Simulation summary

Fe3As2 (space group C2/m) / r²SCAN / cell volume V 275.4 Å³ / number of atoms in the cell 20
GeSn₂N₄ (space group R3m, No. 160) / rev-vdW-DF2 / cell volume V (hexagonal axes, 42 atoms) 538.1 Å³
lithium tantalum sulfide LiTa₂S₆ (space group P3̄1m, No. 162) / r2SCAN+D4 / cell volume V (Z = 1) 180.1 Å³
Sr4SnSi2GeO12 (space group P1) / PBEsol / cell volume V 296.4 Å³ / number of formula units Z 1 / volume per atom 14.82 Å³
TlNbOBr4 (space group C2) / rVV10 / cell volume V 385.0 Å³ / number of atoms in the cell 14
Sn₂GeSi₉ (space group P3m1, No. 156) / PBEsol / cell volume V 267.3 Å³ / number of formula units Z 1
Bi2Te2Se (space group R-3m) / LDA / cell volume V (hexagonal axes) 458.4 Å³ / number of atoms in the cell 15
BaAl2PbO6 (space group R32) / MACE-MPA-0 (machine-learned potential) / cell volume V (hexagonal axes, 30 atoms) 350.5 Å³
Mg₄CoZn intermetallic (space group I4/mcm, No. 140) / r²SCAN / cell volume V (Z = 4) 447.6 Å³
Ti₂Nb₂AgCu₅ intermetallic (space group P4mm, No. 99) / PET-OMat-S (machine-learned potential) / cell volume V 149.3 Å³ / number of atoms in the cell 10
Mg6In2O (space group P4/mmm) / TM / cell volume V 168.5 Å³ / number of atoms in the cell 9 / volume per atom 18.72 Å³
nickel zirconium sulfide NiZr₃S₆ (space group R3̄, No. 148) / r²SCAN / cell volume V (hexagonal axes, 30 atoms) 591.0 Å³ / volume per atom 19.70 Å³
Ir₃Se₂Te₄ (space group C2/m, No. 12) / PBEsol / cell volume V 396.4 Å³ / number of formula units Z 2
RePd₄Ag intermetallic (space group Pmmm, No. 47) / r²SCAN / cell volume V (Z = 1) 90.65 Å³
lanthanum rhodium germanide LaRhGe₃ (space group Fmm2, No. 42) / MACE-MPA-0 (machine-learned potential) / cell volume V (20 atoms) 405.3 Å³ / volume per atom 20.26 Å³
bismuth bromide BiBr (space group C2/m, No. 12) / r2SCAN+rVV10 / cell volume V 555.4 Å³ / number of formula units Z 8
Y₄As₂Se₃ (space group P6̄m2, No. 187) / PET-MAD-S 1.6+D3(BJ) (machine-learned potential) / cell volume V 248.3 Å³ / number of formula units Z 1
TaKCsBr₄I₂ (space group I4̄m2, No. 119) / vdW-DF2 / cell volume V 695.0 Å³ / number of atoms in the cell 18 / volume per atom 38.61 Å³
AlGaCdSeS₂Te (space group P1, No. 1) / PBEsol / cell volume V (Z = 1) 176.6 Å³
RuNiCu intermetallic (space group P3m1, No. 156) / HSE06 / cell volume V 36.36 Å³ / number of atoms in the cell 3
c-Zr₃N₄ (space group I4̄3d, No. 220) / PET-OMat-S (machine-learned potential) / cell volume V 312.4 Å³ / number of atoms in the cell 28
hcp In / r²SCAN / cell volume V (2 atoms) 53.08 Å³
AlIn₄P₃Sb₂ (space group Imm2, No. 44) / r²SCAN / cell volume V 561.9 Å³ / number of atoms in the cell 20
BiSb3Se2Te3S (space group Cm) / PBE+D3(BJ) / cell volume V 581.8 Å³ / number of formula units Z 2 / volume per atom 29.09 Å³
lanthanum zirconium germanide LaZrGe (space group P4/nmm, No. 129) / HSE06 / cell volume V (Z = 2) 156.1 Å³ / volume per atom 26.02 Å³
chromium iron oxide CrFeO₃ (space group R3̄, No. 148) / MACE-MPA-0 (machine-learned potential) / cell volume V (hexagonal axes, 30 atoms) 317.4 Å³
yttrium palladium germanide YPdGe₂ (space group Cmcm, No. 63) / r²SCAN / cell volume V (Z = 4) 309.9 Å³
LuGa (space group Cmcm) / r²SCAN / cell volume V 177.0 Å³ / number of atoms in the cell 8
ZnGeAs2 (space group C2) / PET-MAD-S 1.6 (machine-learned potential) / cell volume V 181.0 Å³ / number of atoms in the cell 8
actinium cobalt iron oxide Ac₂CoFeO₆ (space group P4/mmm, No. 123) / r2SCAN+U / cell volume V 120.9 Å³ / number of atoms in the cell 10 / volume per atom 12.09 Å³
barium gallium oxide Ba₃GaO (space group Pm3̄m, No. 221) / PET-OMAD-S (machine-learned potential) / cell volume V (5 atoms) 155.5 Å³
Pb₅Ge₂Si₅ (space group Pmm2, No. 25) / PBEsol / cell volume V 338.0 Å³ / number of atoms in the cell 12 / volume per atom 28.17 Å³